{"formula": "Ca2GeVO6", "sg": "P21/c", "case": "element: V", "xc": "harmonic phonons in HSE06 (with PBEsol+U's Born charges)", "ratio of the lowest phonon gap's upper edge to its lower (1 if there is no gap) by HSE06": 1.14, "zero-point energy by HSE06 [meV per atom]": 67.4, "vibrational entropy at 298 K by HSE06 [J/(mol K)]": 178, "harmonic heat capacity at 298 K by HSE06 [J/(mol K)]": 191, "mean frequency of V's vibrations by HSE06 [cm⁻¹]": 319, "mean force constant of V by HSE06 [N/m]": 365}